| Crystal | Space group | Functional | Result |
|---|---|---|---|
| trigonal Sb2PoTe2 | P-3m1, No. 164 | r2SCAN with spin-orbit coupling | band gap by r2SCAN with spin-orbit coupling 0.12 eV |
| trigonal PtTeSe | P3m1, No. 156 | r2SCAN with spin-orbit coupling | band gap by r2SCAN with spin-orbit coupling 0.00 eV |
| monoclinic bismuth(I) bromide | C2/m, No. 12 | r2SCAN with spin-orbit coupling | band gap by r2SCAN with spin-orbit coupling 0.00 eV; topological band gap by r2SCAN 0.00 eV |
| TeI | R-3m | r2SCAN with spin-orbit coupling | band gap by r2SCAN with spin-orbit coupling 0.00 eV; topological band gap by r2SCAN 0.00 eV |
| NaGaSn | P-6m2 | r2SCAN with spin-orbit coupling | band gap by r2SCAN with spin-orbit coupling 0.00 eV; topological band gap by r2SCAN 0.00 eV |
| CaScSbTe | P4/mmm | r2SCAN with spin-orbit coupling | band gap by r2SCAN with spin-orbit coupling 0.00 eV |
| tetragonal KCdAs | P4/nmm, No. 129 | r2SCAN with spin-orbit coupling | band gap by r2SCAN with spin-orbit coupling 0.57 eV; topological band gap by r2SCAN 0.00 eV |